Simulation summary

VRuCoSi3 in R3m, no. 160, (0001) in-plane biaxial strain of -1% by r2SCAN+rVV10 => average DOS within approximately ±0.2 eV of the Fermi level 0.543 states/eV per atom, mean in-plane stress σ∥ (positive = tensile) -3.398 GPa
ThCuIn in F-43m by r2SCAN meta-GGA => 6d-projected local density of states at the Fermi level per eV per thorium atom 0.077, 5f-projected local density of states at the Fermi level per eV per thorium atom 0.045, 3d-projected local density of states at the Fermi level per eV per copper atom 0.015, 5s-projected local density of states at the Fermi level per eV per indium atom 0.001, 5p-projected local density of states at the Fermi level per eV per indium atom 0.14